Crystal & Symmetry & Functional & Result \\
\hline
SnCuO2 & P4mm & PBE+D3(BJ)+U & cell volume V (Z = 1) 58.42 Å³ \\
Ti3Zr3VBi2 & P-62m & r2SCAN & volume of the conventional unit cell (Z = 1) 187.8 Å³ \\
AgAlSTe & Cc & HSE06 & unit cell volume 411.0 Å³; number of formula units Z 4 \\
BaZn₂Sb₂ & Pnma, no. 62 & r2SCAN & conventional cell volume (20 atoms) 558.2 Å³ \\
LiRh₂SbO₆ & P312, no. 149 & PBE & unit cell volume 129.6 Å³; number of formula units Z 1 \\
NiZn₃Ge₂O₈ & Pmc2₁, no. 26 & PBE+U & unit cell volume 321.2 Å³; number of formula units Z 2; volume per atom 11.47 Å³ \\
SrNi3As3 & Pm-3n & r2SCAN & cell volume V 267.7 Å³; number of atoms in the cell 14 \\
L12 PtNi₃ & Pm3̄m, no. 221 & LDA & volume of the unit cell (Z = 1) 45.25 Å³ \\